DFT results

[PET-MAD-S 1.6 (machine-learned potential)] orthorhombic CaYAu2Ga4 in Amm2, No. 38: cell volume = 308.3 Å³, number of formula units Z = 2
[MEAM (force field)] 3C-SiC in F-43m: cell volume (8 atoms) = 82.85 Å³
[RPBE] CrB-type ZrPt: cell volume (8 atoms) = 157.7 Å³
[PBE+U] orthorhombic SrCoGeO4 in Pnma, No. 62: cell volume = 406.6 Å³, number of atoms in the cell = 28
[r2SCAN] trigonal SrMgZnTeO6 in P-3, No. 147: cell volume (20 atoms) = 275.6 Å³
[r2SCAN] tetragonal Y12InGa7 in I4/mcm, No. 140: cell volume (80 atoms) = 2051 Å³, volume per atom = 25.64 Å³
[PBEsol] tetragonal SnGe in I-4m2, No. 119: cell volume (12 atoms) = 342.8 Å³, volume per atom = 28.57 Å³
[r2SCAN+rVV10] C22H32N2O11 in P1: cell volume (67 atoms) = 578.2 Å³
[HISS] cubic Sr2FeRuO6 in Fm-3m, No. 225: cell volume = 475.0 Å³, number of atoms in the cell = 40
[PBEsol] Sn4S5Se3 in Cm: cell volume = 582.3 Å³, number of formula units Z = 2
[PBEsol] tetragonal Lu4ScIn5 in P4/mmm, No. 123: cell volume (Z = 1) = 234.0 Å³, volume per atom = 23.40 Å³
[r2SCAN+U] double perovskite Sr2MnUO6: cell volume = 285.4 Å³, number of formula units Z = 2
[r2SCAN+rVV10] trigonal TiNiAs2 in P-3m1, No. 164: cell volume (Z = 1) = 61.56 Å³
[r2SCAN] hexagonal Mg3TeS2 in P6_1, No. 169: cell volume (36 atoms) = 932.0 Å³, volume per atom = 25.89 Å³
[r2SCAN] orthorhombic CaLaRh2Ge2 in Pmma, No. 51: cell volume = 252.4 Å³, number of formula units Z = 2
[r2SCAN+rVV10] LiMgCl3 in R3: cell volume (hexagonal axes) = 600.0 Å³, number of atoms in the cell = 30, volume per atom = 20.00 Å³